Computed values

PET-MAD-S 1.6 (machine-learned potential) predicts that GaAl2N2As in I-4m2 has a unit cell volume of 168.6 Å³, a number of formula units Z of 2 and a volume per atom of 14.05 Å³. DFT (LDA) gives TaMnNiAl in F-43m a cell volume V (16 atoms) of 202.0 Å³.